{"formula": "GePbCSn", "sg": "R3m", "xc": "LDA", "conventional cell volume (hexagonal axes) [Å³]": 279.4, "number of formula units Z": 3}
{"formula": "Cd2Mg2S3Te", "sg": "Pmmm", "xc": "r2SCAN+D4", "conventional cell volume [Å³]": 168.4, "number of formula units Z": 1, "volume per atom [Å³]": 21.05}
{"formula": "ScHf2ZrC2N2", "sg": "R3m", "xc": "r2SCAN", "conventional cell volume (hexagonal axes, Z = 3) [Å³]": 291.4, "volume per atom [Å³]": 12.14}
{"formula": "NaGe2N3", "sg": "Cmc21", "xc": "PET-OMat-S (machine-learned potential)", "conventional cell volume (Z = 4) [Å³]": 302.0}
{"formula": "ScAuS2", "sg": "R3m", "xc": "PET-MAD-S 1.6 (machine-learned potential)", "conventional cell volume (hexagonal axes) [Å³]": 248.3, "number of formula units Z": 3}
{"formula": "KAsSe2", "sg": "Cc", "xc": "r2SCAN+D4", "conventional cell volume (Z = 8) [Å³]": 987.5}
{"formula": "GeSi7", "sg": "I-42m", "xc": "r2SCAN", "conventional cell volume [Å³]": 326.4, "number of atoms in the cell": 16}
{"formula": "La2PtO4", "sg": "I4/mmm", "xc": "r2SCAN", "conventional cell volume [Å³]": 211.4, "number of formula units Z": 2}
{"formula": "CSi3", "sg": "P3m1", "xc": "LDA", "conventional cell volume (Z = 1) [Å³]": 57.07}
{"formula": "Si3As4", "sg": "I-42m", "xc": "r2SCAN+rVV10", "conventional cell volume [Å³]": 301.7, "number of atoms in the cell": 14}
{"formula": "Mn3FeAl4", "sg": "P4/mmm", "xc": "PET-OMat-S (machine-learned potential)", "remark": "doubtful: it relaxed to a cell whose proportions differ from the given one's by over 8%", "conventional cell volume (8 atoms) [Å³]": 103.6, "volume per atom [Å³]": 12.95}
{"formula": "VO", "sg": "P63/mmc", "xc": "r2SCAN+U+rVV10", "conventional cell volume (Z = 2) [Å³]": 39.52}